LiZnBO3 [P-1] by GW (G₀W₀@r2SCAN) -> theoretical bandgap 6.72 eV
Zn<sub>2</sub>PdBa [No. 166], +3.6% isotropic strain within the (0001) plane by optB88-vdW -> theoretical bandgap 0.00 eV
PdIr<sub>2</sub>Fe [No. 160] by HSE06 -> theoretical bandgap 0.00 eV
W<sub>4</sub>V<sub>5</sub> [No. 139] by r²SCAN -> theoretical bandgap 0.00 eV
CuIn2Bi [R3m], at 3 GPa by PBEsol -> theoretical bandgap 0.00 eV
Au<sub>2</sub>V<sub>5</sub>Zr [No. 115] by WC -> theoretical bandgap 0.00 eV
C5H3BrO2 [Pna21] by HSE06 -> theoretical bandgap 3.60 eV
C<sub>13</sub>H<sub>9</sub>Cu<sub>2</sub>IN<sub>4</sub> [No. 11] by HSE06 -> theoretical bandgap 2.39 eV
Bi<sub>15</sub>Po<sub>2</sub>O<sub>16</sub>Cl<sub>15</sub> [No. 99] by HSE06+D3 -> theoretical bandgap 1.95 eV
Sn<sub>2</sub>CuNi<sub>8</sub>Ag [No. 156] by HSE06 -> theoretical bandgap 0.00 eV
Hg<sub>4</sub>CdSe<sub>4</sub>Te [No. 119] by HSE06 -> theoretical bandgap 0.00 eV
HoAuSn [F-43m] by HSE06 (remark: 4f levels left out) -> theoretical bandgap 0.20 eV
AgCaGe<sub>2</sub>O<sub>6</sub> [No. 15] by HSE06 -> theoretical bandgap 2.01 eV
sodium diselenide [No. 71] by r2SCAN+D3(BJ) -> theoretical bandgap 0.00 eV
cubic calcium hexafluorozirconate by HSEsol -> theoretical bandgap 9.38 eV
MoVSi<sub>4</sub>C<sub>6</sub> [No. 156] by PBEsol -> theoretical bandgap 0.00 eV
InAuZr [No. 63] by HSE06 -> theoretical bandgap 0.00 eV
Bi<sub>2</sub>Al<sub>2</sub>Ca [No. 166] by HSE06 -> theoretical bandgap 0.00 eV
Ti<sub>3</sub>FeTe<sub>6</sub> [No. 148] by r²SCAN -> theoretical bandgap 0.00 eV
SrCaMgAsSb [Cmc21] by HSE06 -> theoretical bandgap 1.61 eV
PdSiS [No. 29] by HSE06 -> theoretical bandgap 0.93 eV
calcium carbide [No. 139], at 2 GPa by GW (G₀W₀@PBE) -> theoretical bandgap 2.82 eV
LiScS2 [R-3m] by r²SCAN -> theoretical bandgap 1.87 eV
LiNaTeSe<sub>3</sub> [No. 11] by HSE06 -> theoretical bandgap 1.12 eV
ordered Ba<sub>0.5</sub>Ca<sub>0.5</sub>S [No. 166] by LMBJ -> theoretical bandgap 3.23 eV
Cu2TeCl6 [R-3] by HSE06 -> theoretical bandgap 2.59 eV
Rb7Fe2O8 [P21/c] by HSE06 -> theoretical bandgap 1.34 eV
C<sub>8</sub>H<sub>12</sub>CdN<sub>6</sub>S<sub>4</sub> [No. 14] by HSE06 -> theoretical bandgap 4.86 eV
ordered Ba0.5Ca0.5MoO4 [I-4m2, No. 119] by HSE06 -> theoretical bandgap 5.33 eV
Ag<sub>3</sub>Dy<sub>3</sub>As<sub>4</sub> [No. 220] by r²SCAN (remark: 4f levels left out) -> theoretical bandgap 1.13 eV
Al<sub>5</sub>Zn<sub>3</sub>Be<sub>2</sub>As<sub>5</sub>Te<sub>5</sub> [No. 17] by HSE06 -> theoretical bandgap 2.19 eV
Cr<sub>2</sub>Mn<sub>4</sub>MgO<sub>12</sub> [No. 5] by HSE06 -> theoretical bandgap 2.75 eV